Calculated properties

With AM05, we obtain for tetragonal O$_4$SnTi (#119) a volume of the conventional unit cell (12 atoms) of 155.9 Å³ and a volume per atom of 12.99 Å³.

With AM05, we obtain for CoP$_3$ skutterudite a cell volume V of 443.8 Å³ and a number of atoms in the cell of 32.

With r²SCAN, we obtain for orthorhombic C$_3$Hf$_2$Ti (#65) a unit cell volume of 282.8 Å³ and a number of atoms in the cell of 24.

Calculations on rhombohedral Sb with SevenNet-0 (machine-learned potential) yield a unit-cell volume (hexagonal axes) of 192.5 Å³, a number of atoms in the cell of 6 and a volume per atom of 32.08 Å³.